First-principles data

| Formula | Theory | Remark | Cahill-Pohl minimum thermal conductivity at 300 K [W/(m K)] | Cahill-Pohl minimum thermal conductivity at high temperature [W/(m K)] | Longitudinal speed of sound [km/s] | Transverse speed of sound [km/s] |
|---|---|---|---|---|---|---|
| melt-quenched amorphous Si0.68H0.32 (1.885 g/cm3) | r2SCAN+rVV10 | a learned potential made the glass; the alloy has partly unmixed | 0.97 | 1.1 | 6.11 | 3.58 |
| melt-quenched amorphous Al2O3-HfO2-Ta2O5 (38.3 mol% Al2O3 and 3.5 mol% Ta2O5, balance HfO2) | r2SCAN+rVV10 | a learned potential made the glass | 1.1 | 1.2 | 5.57 | 2.92 |
| melt-quenched amorphous Te72S12Ge9In7 | r2SCAN+rVV10 | a learned potential made the glass; its conductivities tend to be high | 0.24 | 0.24 | 2.23 | 1.21 |
| melt-quenched amorphous N0.535Si0.415H0.05 (2.8 g/cm3) | r2SCAN+rVV10 | a learned potential made the glass | 1.6 | 2.4 | 9.94 | 5.91 |
| melt-quenched amorphous Si0.9O0.1 (2.385 g/cm3) | r2SCAN+rVV10 | a learned potential made the glass | 1.1 | 1.3 | 7.62 | 4.38 |
| amorphous Si59P25Al16 oxide | r2SCAN+rVV10 | a learned potential made the glass | 1.0 | 1.1 | 5.52 | 3.37 |
| melt-quenched amorphous In2O3-SnO2-MgO (36.4 mol% MgO and 21.2 mol% In2O3, balance SnO2) | r2SCAN+rVV10 | a learned potential made the glass | 1.0 | 1.1 | 5.43 | 2.80 |
| melt-quenched amorphous Al0.77Si0.23OxNy (N/(N+O) = 0.5) | r2SCAN+rVV10 | a learned potential made the glass | 1.5 | 2.2 | 8.95 | 5.09 |
| melt-quenched amorphous C0.95H0.05 (3.389 g/cm3) | r2SCAN+rVV10 | a learned potential made the glass; the glass is under strong stress | 1.8 | 6.8 | 17.0 | 10.8 |
| melt-quenched amorphous Hf0.6Zr0.4O2 | r2SCAN+rVV10 | a learned potential made the glass | 0.98 | 1.1 | 5.13 | 2.72 |
| melt-quenched amorphous Si0.6Al0.4OxNy (N/(N+O) = 0.05) | r2SCAN+rVV10 | a learned potential made the glass | 1.2 | 1.4 | 6.53 | 3.78 |
| melt-quenched amorphous SiOxNy (N/(N+O) = 0.29) | r2SCAN+rVV10 | a learned potential made the glass; the cells have voids | 1.2 | 1.5 | 7.20 | 4.25 |